Computed values

B2S2O9 (C2) ((001) biaxial strain, ε = +1%) was studied in r²SCAN+D3(BJ), where its hole mass (harmonic mean over directions) equals 2.515 m_e, its energy relative to the unstrained cell equals 0.830 meV/atom and its mean in-plane stress, positive in tension equals 1.766 GPa.
Within GGA-PBEsol, BaVAsO6 (P312) is found to have a hole mass (harmonic mean over directions) of 1.956 m_e.
CdTlFI2 (P2_1/m) was studied in vdW-DF3-opt1, where its hole mass (harmonic mean over directions) equals 0.586 m_e.
Within GGA-PBEsol, Zn3BeMg2Te6 (P3m1) is found to have a hole mass (harmonic mean over directions) of 0.300 m_e, a shear modulus (Hill average) of 19.06 GPa, a Young's modulus (Hill average) of 50.18 GPa, an elastic constant C11 of 73.89 GPa and an elastic constant C12 of 30.86 GPa.
VSc2AsO8 (I-4) (+1% uniaxial strain parallel to [001]) was studied in r²SCAN (remark: doubtful), where its hole mass (harmonic mean over directions) equals 2.549 m_e.
Within mBEEF, ScNaCs2Cl6 double perovskite (biaxially strained by +2% in the (001) plane, cell otherwise fixed) (remark: doubtful) is found to have a hole mass (harmonic mean over directions) of 2.161 m_e.
Within HSE, Rb2SrCd2O4 (C2/m) (remark: doubtful) is found to have a hole mass (harmonic mean over directions) of 2.300 m_e.
Al4Au3AgO8 (Imm2) was studied in mBJ (remark: doubtful), where its hole mass (harmonic mean over directions) equals 0.589 m_e.
Within r²SCAN+D3(BJ), C4H9N5 (C2/c) ((001) biaxial strain, ε = -1.5%) (remark: doubtful) is found to have a hole mass (harmonic mean over directions) of 3.701 m_e.
Within HSE, AuKRbP (Ama2) (remark: doubtful) is found to have a hole mass (harmonic mean over directions) of 1.698 m_e.
Within r²SCAN, AlCoCu2O4 (P-3m1) is found to have a hole mass (harmonic mean over directions) of 5.156 m_e.
Within AK13, MoBa3O6 (C2/m) is found to have a hole mass (harmonic mean over directions) of 2.205 m_e.
Within r²SCAN, BiAgSF2 (Cmcm) is found to have a hole mass (harmonic mean over directions) of 1.528 m_e.